Calculated properties

We ran PBEsol on the (100) surface plane of La₄SSe₅ in Immm (4.3 Å thick film) and found that its surface IP is 5.42 eV.

When the (110) surface plane of Ag₂InGaTe₄ in I4̄ (top layer Te, then AgIn, from the bulk band edges) is calculated with HSE06, the surface IP is 5.43 eV.

We ran HSE06 on the (010) surface plane of pyroxene SrCoGe₂O₆ (top layer 2 O, then Sr, from the bulk band edges) and found that its surface IP is 6.80 eV.

We ran HSE06 on the (101̄) surface plane of double perovskite Sr₂YOsO₆ (top layer O, then O and O, from the bulk band edges) and found that its surface IP is 5.32 eV.

When the (211) surface plane of GaTi₂SbO₈ in P2/c is calculated with r2SCAN, the surface IP is 7.33 eV.

We ran r2SCAN on the (213) surface plane of magnesium bismuthate (Bi₂MgO₆) in P4₂/mnm and found that its surface IP is 6.31 eV.

When the (100) surface plane of C₂₀H₂₆CoF₈N₄O₁₀ in P1̄ (top layer H, then H (out of OH), C, CH, half a layer of H, N, C (out of CH₂), N (out of CN), H, half a layer of C₄H₄, C (out of CN), 2 H (out of CH₂), half a layer of H, H, 2 H, O (out of OH), 2 O and F, from the bulk band edges) is calculated with HSE06, the surface IP is 4.97 eV.

When the (101̄1) surface plane of SrAs₂O₆ in P6₃/mcm (7.9 Å thick film) is calculated with r2SCAN, the surface IP is 7.32 eV.

When the (100) surface plane of Al₃PAs₂ in I4̄m2 (4.0 Å thick film) is calculated with PBEsol, the surface IP is 5.71 eV.

We ran r2SCAN on the (110) surface of K2CuF4 in Cmce (ending in F over KF, from the bulk band edges) and found that its surface IP is 5.36 eV.

We ran r2SCAN+rVV10 on the (102) surface plane of Cd₄TeSeS₂ in I4̄2m and found that its surface IP is 5.93 eV.

We ran HSE06 on the (011) surface plane of barium pyroselenite (BaSe₂O₅) in P2₁/c (top layer half a layer of O, then Se, O, O, Se, half a layer of O and O, from the bulk band edges) and found that its surface IP is 7.46 eV.